AgSi2AsS6 [C2/c] by DFT (r2SCAN) => cell volume 837.6 Å³, number of atoms in the cell 40
Mo4SnGeC2 [P-6m2] by DFT (LDA) => cell volume V (8 atoms) 108.5 Å³
L12 PdCu3 by RPBE => unit cell volume 53.20 Å³, number of formula units Z 1
SiAs3 [R-3m] by DFT (r2SCAN) => conventional cell volume (hexagonal axes, 24 atoms) 625.9 Å³, volume per atom 26.08 Å³
ordered Sn0.25Ge0.75 [P3m1] by GFN1-xTB (tight binding) => volume of the conventional unit cell (8 atoms) 209.8 Å³
KGeP [P3m1] by DFT-PBEsol => unit cell volume 74.24 Å³, number of formula units Z 1
MgHe2TiF6 [Fm-3m] by SevenNet-l3i5 (machine-learned potential) => conventional cell volume 469.7 Å³, number of atoms in the cell 40
delafossite LuAgO2 by DFT (r2SCAN) => cell volume V (hexagonal axes, Z = 3) 187.2 Å³
LiCl [Pm-3m] by DFT (LDA) => cell volume 32.06 Å³, number of formula units Z 1
Li3VS4 [P-43m] by DFT-PBE => cell volume 212.2 Å³, number of atoms in the cell 8
LiCaVO4 [Cmcm] by DFT (r2SCAN) => cell volume V 351.7 Å³, number of atoms in the cell 28, volume per atom 12.56 Å³
Cu3GaO6 [Ia-3] by DFT (r2SCAN) => cell volume (80 atoms) 784.8 Å³, volume per atom 9.810 Å³
NbNiCuIn [F-43m] by DFT-PBEsol => volume of the conventional unit cell 233.9 Å³, number of atoms in the cell 16, volume per atom 14.62 Å³
Co2AlPb2 [P-3m1] by MACE-MPA-0 (machine-learned potential) (remark: doubtful: it relaxed to a cell whose proportions differ from the given one's by over 8%) => cell volume 104.0 Å³, number of formula units Z 1
NaLiZr4N6 [P3112] by DFT (r2SCAN) => cell volume 434.9 Å³, number of formula units Z 3
BaCu2Se2 [I4/mmm] by CHGNet 0.3.0 (machine-learned potential) => conventional cell volume 218.6 Å³, number of formula units Z 2